Simulation summary

r2SCAN meta-GGA predicts that LiAlCl<sub>4</sub> (lithium aluminum chloride) (#14) has a unit cell volume of 591.6 Å³ and a number of formula units Z of 4. r2SCAN meta-GGA gives SrAg3O4 (Pm-3n) a unit cell volume (Z = 2) of 222.4 Å³. HSE06 hybrid DFT gives In2Ga2AlN5 (R3m) a unit cell volume (hexagonal axes) of 382.9 Å³ and a number of atoms in the cell of 30. DFT-LDA gives epsilon-In<sub>2</sub>S<sub>3</sub> a unit cell volume (hexagonal axes, 30 atoms) of 646.4 Å³ and a volume per atom of 21.55 Å³. DFT (PBEsol) predicts that C<sub>2</sub>Ga<sub>2</sub>P (#139) has a unit cell volume (10 atoms) of 114.4 Å³. PBE+D3 gives InKOSe (#25) a unit cell volume (Z = 1) of 105.0 Å³ and a volume per atom of 26.25 Å³. DFT (PBEsol) gives Ti6Al7 (R-3m) a unit cell volume (hexagonal axes) of 617.0 Å³ and a number of atoms in the cell of 39. AM05 predicts that CdHgS<sub>2</sub> (cadmium mercury sulfide) (#166) has a unit cell volume (hexagonal axes) of 243.0 Å³ and a number of formula units Z of 3. DFT (PBEsol) predicts that the In-Bi compound InBi (#129) has a unit cell volume of 116.8 Å³ and a number of formula units Z of 2. revPBE predicts that CeB<sub>4</sub> (cerium boride) (#127) has a unit cell volume of 212.6 Å³ and a number of formula units Z of 4. r2SCAN meta-GGA gives BaAl2Se4 (I422) a unit cell volume of 407.9 Å³ and a number of atoms in the cell of 14. r2SCAN+rVV10 gives TlCuF3 (Pm-3m) a unit cell volume (5 atoms) of 67.23 Å³ and a volume per atom of 13.45 Å³. DFT (PBEsol) predicts that CuRe<sub>2</sub>Co<sub>3</sub>Si<sub>3</sub> (copper rhenium cobalt silicide) (#38) has a unit cell volume of 213.5 Å³, a number of atoms in the cell of 18 and a volume per atom of 11.86 Å³. r2SCAN meta-GGA predicts that KSnBi (Imm2) has a unit cell volume (Z = 4) of 448.9 Å³. vdW-DF3-opt1 predicts that Ba<sub>2</sub>Sn<sub>3</sub>O<sub>8</sub> (barium tin oxide) (#12) has a unit cell volume of 422.8 Å³ and a number of formula units Z of 2. r2SCAN meta-GGA predicts that Br<sub>2</sub>ClGaO<sub>6</sub> (#11) has a unit cell volume of 377.4 Å³ and a number of formula units Z of 2. PET-MAD-S 1.6 (machine-learned potential) predicts that zinc blende NTc has a unit cell volume of 95.19 Å³ and a number of atoms in the cell of 8. optB86b-vdW gives SrRe<sub>2</sub>O<sub>8</sub> (strontium rhenium oxide) (#87) a unit cell volume (22 atoms) of 449.7 Å³. r2SCAN meta-GGA gives Cs<sub>2</sub>Se<sub>3</sub>Si (#12) a unit cell volume of 907.7 Å³ and a number of formula units Z of 4. DFT (PBEsol) gives GeNi<sub>3</sub>PtSi (#187) a unit cell volume of 73.51 Å³, a number of atoms in the cell of 6 and a volume per atom of 12.25 Å³. HSE06 hybrid DFT gives Li2ZnB2O5 (P1) a unit cell volume of 94.60 Å³, a number of atoms in the cell of 10 and a volume per atom of 9.460 Å³. r2SCAN meta-GGA gives C<sub>2</sub>O<sub>6</sub>RbTl (#15) a unit cell volume (Z = 4) of 557.6 Å³ and a volume per atom of 13.94 Å³. r2SCAN meta-GGA predicts that RbInTe<sub>2</sub> (rubidium indium telluride) (#140) has a unit cell volume (16 atoms) of 598.4 Å³. r2SCAN meta-GGA predicts that Tl<sub>2</sub>PbZrSe<sub>4</sub> (thallium lead zirconium selenide) (#15) has a unit cell volume (32 atoms) of 921.3 Å³. DFT (PBEsol) predicts that LuCuSi (lutetium copper silicide) (#194) has a unit cell volume (6 atoms) of 101.3 Å³. r2SCAN meta-GGA gives the K-Hg-Bi compound KHg<sub>4</sub>Bi<sub>3</sub> (#123) a unit cell volume of 259.9 Å³ and a number of formula units Z of 1. r2SCAN meta-GGA gives Au<sub>2</sub>ScInS<sub>4</sub> (gold scandium indium sulfide) (#10) a unit cell volume of 187.8 Å³ and a number of atoms in the cell of 8. MACE-MPA-0 (machine-learned potential) predicts that BaSrCa2As2O (I4mm) has a unit cell volume of 368.2 Å³ and a number of atoms in the cell of 14. HSE06 hybrid DFT gives Ag<sub>2</sub>Ga<sub>3</sub>Mg<sub>2</sub>NaS<sub>8</sub> (#7) a unit cell volume (Z = 2) of 719.4 Å³ and a volume per atom of 22.48 Å³. DFT (PBEsol) predicts that Co (#223) has a unit cell volume of 84.70 Å³, a number of atoms in the cell of 8 and a volume per atom of 10.59 Å³. r2SCAN meta-GGA gives ScMnSi (scandium manganese silicide) (#189) a unit cell volume (9 atoms) of 148.1 Å³. r2SCAN0 predicts that rock salt CoO has a unit cell volume (8 atoms) of 75.92 Å³.